According to r2SCAN+rVV10, P2/c ScNbO4(110) on Fd-3m Ca2Ta2O7(110) has a W_sep of 1.16 J/m^2, a smallest cross-interface atomic separation of 1.99 Å and an interface dipole potential of 0.58 eV.

According to r2SCAN+rVV10, a TbN(100)/cubic ZrO₂(110) stack has a W_sep of 2.50 J/m^2, a smallest cross-interface atomic separation of 2.28 Å and an interface dipole potential of -0.382 eV.

According to r2SCAN+rVV10, Tl(0001) on MoN(0001) (δ-MoN structure) has a W_sep of 1.45 J/m^2, a work of adhesion W_ad (at most 2γ_metal) of 0.938 J/m^2, a contact angle of 0 deg and a film–substrate separation of 1.88 Å.

At the r2SCAN+rVV10 level, a TaB₂(0001)/ZnSnF₆(011̄2) stack (remark: this method failed a lab check: work of separation) shows a W_sep of 2.42 J/m^2.

At the r2SCAN+rVV10 level, the tugarinovite-structured WO₂(111)–Mo(110) interface shows a W_sep of 2.64 J/m^2, a work of adhesion W_ad (at most 2γ_metal) of 2.64 J/m^2, a contact angle of 103 deg and a film–substrate separation of 1.60 Å.

At the r2SCAN+rVV10 level, the WC-terminated ζ-Fe2N-structured W₂C(110)–Cu₃Au(111) interface shows a W_sep of 3.35 J/m^2, a work of adhesion W_ad (at most 2γ_metal) of 3.26 J/m^2, a contact angle of 0 deg and a film–substrate separation of 1.49 Å.

According to r2SCAN+rVV10, a PdSb₂(100)/Ni₃Sn₄(001) stack has a W_sep of 1.32 J/m^2, a smallest cross-interface atomic separation of 2.46 Å and a work function difference (PdSb₂ minus Ni₃Sn₄) of 0.28 eV.

According to r2SCAN+rVV10, a K₂PtCl₆(100)/RbCl(100) stack has a W_sep of 0.178 J/m^2, a smallest cross-interface atomic separation of 3.34 Å and an interface dipole potential of 0.322 eV.